[DFT (LDA)] Lu2TaN3O [Immm]: unit cell volume (Z = 2) = 179.2 Å³
[DFT (PBEsol)] Zn3In2O6 [R3m]: unit-cell volume (hexagonal axes, 33 atoms) = 419.2 Å³, volume per atom = 12.70 Å³
[SevenNet-l3i5 (machine-learned potential)] RuAl2 [I4/mmm]: unit-cell volume (Z = 2) = 84.44 Å³
[PET-OMat-S (machine-learned potential)] Ca2MgAl2Se6 [P1]: unit cell volume = 336.8 Å³, number of formula units Z = 1
[DFT (r2SCAN)] Mg2VO3 [C2/m]: unit cell volume (Z = 6) = 342.0 Å³
[DFT (r2SCAN)] NaYMgMoO6 [Pc]: volume of the conventional unit cell (Z = 2) = 226.0 Å³
[DFT (r2SCAN)] SmGa [Cmcm]: unit cell volume = 202.6 Å³, number of atoms in the cell = 8, volume per atom = 25.32 Å³
[DFT (r2SCAN)] Hf3CN2 [P-3m1]: unit cell volume = 71.46 Å³, number of formula units Z = 1